Simulation summary

ordered Mg₀.₅Hg₀.₅Te in Pmn2₁, #31, under uniaxial strain of +1.5% in the [010] direction
functional: DFT (r2SCAN)
cell volume per atom: 34.8 A^3/atom

Cu1 O3 Ti1 in Cc, #9
functional: r²SCAN+U
modulus of rigidity: 63 GPa
modulus of elasticity in tension: 167 GPa

Ag2 Al1 Ga1 O4 in Pc, #7, V_{O}⁰ defect, O-rich regime
functional: hybrid DFT (HSE06)
formation energy: 3.66 eV

Ge1 Mg2 N4 Si1 in I-4, #82
functional: DFT (r2SCAN)
cell volume per atom: 11.1 A^3/atom